Simulation summary

According to the study of adsorption in HSE06+D4 (starting from r²SCAN's structures), a (0 1 0) slab of TiSmO2N (Pmn2_1, No. 31) has an E_ads of CO (HSE06+D4) of -1.09 eV.

According to the study of adsorption in HSE06+D4 (starting from r²SCAN+rVV10's structures), a (1 0 0) slab of tritin tetraoxide (Sn3O4) (P2_1/c, No. 14) has an E_ads of CO (HSE06+D4) of -0.15 eV.

At the the study of adsorption in HSE06+D4 (starting from r²SCAN+rVV10's structures) level, the (11-20) surface of Mo2SeS3 (P3m1) shows an E_ads of CO (HSE06+D4) of -1.93 eV.